Calculated properties

TaSeS (P63mc) / rev-vdW-DF2 / unit cell volume: 125.1 Å³ / number of atoms in the cell: 6 / volume per atom: 20.85 Å³
Hf2ZrO (Cc) / DFT (LDA) / cell volume: 263.3 Å³ / number of atoms in the cell: 16
Al₃GaP₂N₆ (P3m1) / DFT (PBE) / unit cell volume: 135.5 Å³ / number of formula units Z: 1
BiRuNb (F4̄3m) / HSEsol / volume of the unit cell: 237.1 Å³ / number of atoms in the cell: 12 / volume per atom: 19.76 Å³